When an AuIn₂/Ga₂AsP(110) stack is calculated with r2SCAN, the interfacial energy per unit area (γ_int) is 0.80 J m-2.
When ReSi on Ge(111) is calculated with r2SCAN, the interfacial energy per unit area (γ_int) is 1.21 J m-2.
When a TaPt₂/GaN(000-1) stack is calculated with r2SCAN, the interfacial energy per unit area (γ_int) is 1.93 J m-2.
We ran r2SCAN on a CaSi/Si(110) stack and found that its interfacial energy per unit area (γ_int) is 0.565 J m-2.
When a Ta₅B₆/O-terminated diamond(001) stack is calculated with r2SCAN, the interfacial energy per unit area (γ_int) is -2.80 J m-2.
We ran r2SCAN on an IrO₂/Ge(110) stack and found that its interfacial energy per unit area (γ_int) is -1.94 J m-2.
When a LuSi/Ge(001) stack is calculated with r2SCAN, the interfacial energy per unit area (γ_int) is 0.17 J m-2.
When a MgY/AlGaN₂(000-1) stack is calculated with r2SCAN, the interfacial energy per unit area (γ_int) is -1.24 J m-2.
When a TiSi₂/ZnSe(110) stack is calculated with r2SCAN, the interfacial energy per unit area (γ_int) is 1.01 J m-2.
When TiH2 on Ge(001) is calculated with r2SCAN, the interfacial energy per unit area (γ_int) is 1.09 J m-2.
We ran r2SCAN on a Ni/InAlP₂(001) stack and found that its interfacial energy per unit area (γ_int) is -0.0610 J m-2.
When a Mo₂S₃/SiGe(001) stack is calculated with r2SCAN, the interfacial energy per unit area (γ_int) is 0.50 J m-2.
When an ErS/6H-SiC(0001) stack is calculated with r2SCAN, the interfacial energy per unit area (γ_int) is 1.65 J m-2.
We ran r2SCAN on a Cd/Cd₂SeTe(110) stack and found that its interfacial energy per unit area (γ_int) is 0.482 J m-2.
When an IrGe/AlN(10-10) stack is calculated with r2SCAN, the interfacial energy per unit area (γ_int) is 2.17 J m-2.
When a Zr₃In/Si(111) stack is calculated with r2SCAN, the interfacial energy per unit area (γ_int) is -0.49 J m-2.